When Ti3ReAl2 (P-3m1) is calculated with DFT (r2SCAN), the volume of the unit cell is 92.94 Å³ and the number of formula units Z is 1. When C16H11BrO (P1) is calculated with rVV10, the volume of the conventional unit cell (29 atoms) is 295.7 Å³. When InGa3As2Sb2 (R3m) is calculated with DFT (r2SCAN), the cell volume (hexagonal axes, 24 atoms) is 654.6 Å³. We ran HSE06+D3 on Sb2Se3 (R-3m) and found that its volume of the conventional unit cell (hexagonal axes) is 381.4 Å³ and its number of formula units Z is 3. When Hg2WMoF6 (Fm-3m) is calculated with DFT (PBE), the volume of the unit cell is 619.2 Å³ and the number of atoms in the cell is 40. We ran DFT (r2SCAN) on SrTaP2O8 (C2/m) and found that its cell volume V is 326.2 Å³ and its number of formula units Z is 2. When BaGdCuTe3 (Cmcm) is calculated with DFT (PBE), the conventional cell volume is 771.1 Å³ and the number of formula units Z is 4. When Fe4Rh5Zn (P4/mmm) is calculated with r2SCAN+rVV10, the conventional cell volume (Z = 1) is 132.5 Å³. We ran SevenNet-l3i5 (machine-learned potential) on SrMg2N2 (P4mm) and found that its unit cell volume is 84.30 Å³, its number of formula units Z is 1 and its volume per atom is 16.86 Å³. When Ni4Sn5Ge3 (P-43m) is calculated with HISS, the cell volume V is 214.3 Å³, the number of formula units Z is 1 and the volume per atom is 17.86 Å³. We ran vdW-DF-cx on Si2ON2 (Cmc21) and found that its unit cell volume (Z = 4) is 238.6 Å³. When WMo3N4 (C2/m) is calculated with DFT (r2SCAN), the conventional cell volume is 161.0 Å³, the number of atoms in the cell is 16 and the volume per atom is 10.06 Å³. We ran r2SCAN+SOC on Ag2PtF6 (R-3) and found that its volume of the conventional unit cell (hexagonal axes, 27 atoms) is 383.8 Å³. We ran OFR2 on LaCo2PtAl2 (Cccm) and found that its unit cell volume (24 atoms) is 383.4 Å³. When Y2CuGe (Amm2) is calculated with r2SCAN+rVV10, the cell volume V is 178.6 Å³ and the number of atoms in the cell is 8. We ran DFT (r2SCAN) on La2Y (P-3m1) and found that its unit cell volume (3 atoms) is 110.8 Å³ and its volume per atom is 36.92 Å³. We ran r2SCAN+rVV10 on Ag2TaNbTe5 (P-1) and found that its unit-cell volume (54 atoms) is 1393 Å³. When FeNi7 (Fm-3m) is calculated with DFT (r2SCAN), the unit cell volume (32 atoms) is 341.9 Å³. When Ca2Rh (Fm-3m) is calculated with r2SCAN+rVV10, the volume of the unit cell is 320.4 Å³ and the number of formula units Z is 4. When gillespite I (BaFeSi4O10) is calculated with PBE0, the volume of the conventional unit cell (Z = 4) is 925.4 Å³. We ran DFT (PBEsol) on 6R-CaSi2 (R-3m) and found that its unit cell volume (hexagonal axes, Z = 6) is 382.7 Å³. We ran PET-OMAD-S+D3(BJ) (machine-learned potential) on InGaTe2 (P3m1) and found that its volume of the conventional unit cell (16 atoms) is 484.8 Å³. We ran r2SCAN+rVV10 on 3R-Ta2CS2 and found that its cell volume V (hexagonal axes) is 237.4 Å³ and its number of atoms in the cell is 15. We ran DFT (PBEsol) on CaLa2ZrO6 (R3) and found that its unit cell volume (hexagonal axes) is 441.7 Å³ and its number of formula units Z is 3. We ran SevenNet-l3i5 (machine-learned potential) on PtCu6Ge (P-6m2) and found that its conventional cell volume (Z = 1) is 103.3 Å³. When VCr3Se5S (P1) is calculated with DFT (r2SCAN), the cell volume (10 atoms) is 199.3 Å³. We ran PET-MAD-S 1.6 (machine-learned potential) on NaCl-type BaS and found that its unit cell volume (Z = 4) is 264.6 Å³ and its volume per atom is 33.07 Å³. When Ag6Nb7S13F (P63) is calculated with r2SCAN+rVV10, the conventional cell volume is 1040 Å³ and the number of formula units Z is 2. When C10H8Cl2F2N2Pt (P-1) is calculated with r2SCAN+D3(BJ)-ATM+SOC, the volume of the conventional unit cell is 292.5 Å³ and the number of atoms in the cell is 25. When KNaPb2Br6 (R3) is calculated with DFT (PBEsol), the cell volume (hexagonal axes) is 1056 Å³ and the number of formula units Z is 3. We ran SevenNet-0 (machine-learned potential) on RbAcTe2 (P63/mmc) and found that its unit-cell volume (8 atoms) is 351.2 Å³. When La3Ag8Al3 (C2/m) is calculated with DFT (r2SCAN), the unit cell volume (28 atoms) is 602.8 Å³.